First-principles data

r²SCAN+rVV10 run on distrontium stannate (#64) finished: magnetization M = 0.0 μB/atom
r²SCAN+rVV10 run on Ba9Cd4Sb8Te (Pmc21) finished: magnetization M = 0.0 μB/atom
r²SCAN+U run on Mo3Mn2O8 (#186) finished: magnetization M = 0.0 μB/atom
r²SCAN run on AuAgZr (#11) finished: magnetization M = 0.0 μB/atom
r²SCAN run on Fe3V13 (#38) finished: magnetization M = 0.1 μB/atom
r²SCAN+rVV10 run on FeRh2S4 (Fd-3m) (remark: the magnetic order is undecided) finished: magnetization M = 0.0 μB/atom
r²SCAN run on GaAgAu2 (#1) finished: magnetization M = 0.0 μB/atom
MVS run on WMoBaO6 (#162) (remark: doubtful: a missing or small moment may come from starting with too little spin, or none) finished: magnetization M = 0.1 μB/atom
r²SCAN run on HfFe6P4 (P-6m2) finished: magnetization M = 0.0 μB/atom
r²SCAN+rVV10 run on Cu5Co2 (#139) finished: magnetization M = 0.5 μB/atom
r²SCAN+U run on MnAs2O6 (#162) finished: magnetization M = 0.0 μB/atom
r²SCAN run on Ga3Hf5 (#193) (remark: the magnetic order is undecided) finished: magnetization M = 0.1 μB/atom
revTPSS run on CuNi (#221) finished: magnetization M = 0.1 μB/atom
r²SCAN run on double perovskite NbLuBa2O6 finished: magnetization M = 0.0 μB/atom
r²SCAN run on Na3BiCr2S6 (C2/m) finished: magnetization M = 0.5 μB/atom
r²SCAN+rVV10 run on HgSe3 (C2) finished: magnetization M = 0.0 μB/atom
r²SCAN+rVV10 run on CdAgK2Br6 (#14) finished: magnetization M = 0.0 μB/atom
r²SCAN+rVV10 run on ordered CdSn0.25Ge0.5Si0.25As2 (#3) finished: magnetization M = 0.0 μB/atom
mBEEF run on Pt4Mn (#87) (remark: not the ground state) finished: magnetization M = 0.9 μB/atom
r²SCAN run on Be3Ni8Mn2Th4Si3As4N4 (#139) finished: magnetization M = 0.0 μB/atom
r²SCAN run on Re2MgBa3O9 (#164) finished: magnetization M = 0.0 μB/atom
r²SCAN+U+rVV10 run on Co2AgRb3Cl8 (#164) finished: magnetization M = 0.0 μB/atom
r²SCAN run on AlZn2Y3 (#123) finished: magnetization M = 0.0 μB/atom
HSE run on SnMnS4 (#10) finished: magnetization M = 0.5 μB/atom
r²SCAN run on Co6CrTi5 (#65) finished: magnetization M = 0.6 μB/atom
r²SCAN run on orthorhombic lithium magnesium nitride finished: magnetization M = 0.0 μB/atom
r²SCAN run on La3Co2Ga3 (C2/m) finished: magnetization M = 0.0 μB/atom
optB86b-vdW run on InSb2Te4 (R-3m) finished: magnetization M = 0.0 μB/atom
r²SCAN+rVV10 run on In2SrSe4 (#70) finished: magnetization M = 0.0 μB/atom
r²SCAN+U run on Mo2Cu3O10 (#14) (remark: the magnetic order is undecided) finished: magnetization M = 0.1 μB/atom
r²SCAN run on MnPd11 (Immm) finished: magnetization M = 0.7 μB/atom
DFT-LDA run on Pt7Co (#225), +1% equibiaxial strain in (001) (remark: doubtful) finished: magnetization M = 0.4 μB/atom